## intermetallic Ca₄Ga₃Al in Pmm2
r2SCAN results
single-crystal elastic constant C11: 35.9 GPa
single-crystal elastic constant C12: 28.2 GPa
single-crystal elastic constant C13: 27.0 GPa
single-crystal elastic constant C22: 97.7 GPa
single-crystal elastic constant C23: 22.9 GPa
single-crystal elastic constant C33: 78.6 GPa

## InSiS₃ in P-31m
r²SCAN+rVV10 results
single-crystal elastic constant C11: 130 GPa
single-crystal elastic constant C12: 39.8 GPa
single-crystal elastic constant C13: 8.4 GPa
single-crystal elastic constant C33: 32.7 GPa
single-crystal elastic constant C44: 6.7 GPa
single-crystal elastic constant C15: 2.0 GPa

## intermetallic Rh₂AuGa₂ in P4/mbm
r2SCAN results
single-crystal elastic constant C11: 228 GPa
single-crystal elastic constant C12: 175 GPa
single-crystal elastic constant C13: 138 GPa
single-crystal elastic constant C33: 280 GPa
single-crystal elastic constant C44: 63.3 GPa
single-crystal elastic constant C66: 32.4 GPa

## BaRh₃Si₂ (barium rhodium silicide) in Imma
r2SCAN results
single-crystal elastic constant C11: 288 GPa
single-crystal elastic constant C12: 96.4 GPa
single-crystal elastic constant C13: 112 GPa
single-crystal elastic constant C22: 242 GPa
single-crystal elastic constant C23: 73.3 GPa
single-crystal elastic constant C33: 240 GPa

## CsNd₂CuSe₄ (cesium neodymium copper selenide) in Cmcm
r²SCAN+rVV10 results
single-crystal elastic constant C44: 20.7 GPa
single-crystal elastic constant C55: 24.6 GPa
single-crystal elastic constant C66: 38.4 GPa

## Zr₂ZnSi (zirconium zinc silicide) in P2₁/m
r2SCAN results
single-crystal elastic constant C44: 130 GPa
single-crystal elastic constant C55: 78.4 GPa
single-crystal elastic constant C66: 82.5 GPa
single-crystal elastic constant C15: -18.0 GPa
single-crystal elastic constant C25: 15.9 GPa
single-crystal elastic constant C35: -15.1 GPa

## CaLaV2O6 in Pm
r²SCAN+U results
single-crystal elastic constant C44: 109 GPa
single-crystal elastic constant C55: 98.4 GPa
single-crystal elastic constant C66: 92.1 GPa
single-crystal elastic constant C15: 10.0 GPa
single-crystal elastic constant C25: -1.0 GPa
single-crystal elastic constant C35: 0.8 GPa

## LiBa2B5O10 in P21/m
r2SCAN results
single-crystal elastic constant C44: 30.4 GPa
single-crystal elastic constant C55: 25.7 GPa
single-crystal elastic constant C66: 45.0 GPa
single-crystal elastic constant C15: 1.7 GPa
single-crystal elastic constant C25: -3.4 GPa
single-crystal elastic constant C35: 12.9 GPa

## Y₄Al₄O₁₁ (yttrium aluminum oxide) in Pm
r2SCAN results
single-crystal elastic constant C11: 373 GPa
single-crystal elastic constant C12: 130 GPa
single-crystal elastic constant C13: 122 GPa
single-crystal elastic constant C22: 297 GPa
single-crystal elastic constant C23: 119 GPa
single-crystal elastic constant C33: 301 GPa

## Na5MnO4 in Pmn21
r²SCAN+U and HSE06 results
single-crystal elastic constant C44: 22.3 GPa
single-crystal elastic constant C55: 34.9 GPa
single-crystal elastic constant C66: 36.2 GPa

## intermetallic Ba₇PdAg₄ in Cm
r2SCAN results
single-crystal elastic constant C44: 5.8 GPa
single-crystal elastic constant C55: 5.2 GPa
single-crystal elastic constant C66: 12.9 GPa
single-crystal elastic constant C15: -0.5 GPa
single-crystal elastic constant C25: -0.3 GPa
single-crystal elastic constant C35: 1.9 GPa

## intermetallic TaIrCuGa in F-43m
r2SCAN results
remark: elastically unstable
single-crystal elastic constant C11: 210 GPa
single-crystal elastic constant C12: 233 GPa
single-crystal elastic constant C44: 84.6 GPa

## intermetallic PdPtAgGa in P4mm
r2SCAN results
single-crystal elastic constant C11: 234 GPa
single-crystal elastic constant C12: 118 GPa
single-crystal elastic constant C13: 135 GPa
single-crystal elastic constant C33: 198 GPa
single-crystal elastic constant C44: 64.9 GPa
single-crystal elastic constant C66: 43.2 GPa

## BaPbHgO₂Br₂ in Cm
r²SCAN+rVV10 results
single-crystal elastic constant C46: -1.4 GPa

## Ca₂Fe₂O₇ (calcium iron oxide) in Fd-3m
r²SCAN+U results
single-crystal elastic constant C11: 235 GPa
single-crystal elastic constant C12: 97.0 GPa
single-crystal elastic constant C44: 96.2 GPa

## CrTiO₃ (chromium titanium oxide) in P1
r²SCAN+U results
single-crystal elastic constant C24: 0.5 GPa
single-crystal elastic constant C25: 6.4 GPa
single-crystal elastic constant C26: -5.6 GPa
single-crystal elastic constant C34: -1.9 GPa
single-crystal elastic constant C35: 1.5 GPa
single-crystal elastic constant C36: -2.5 GPa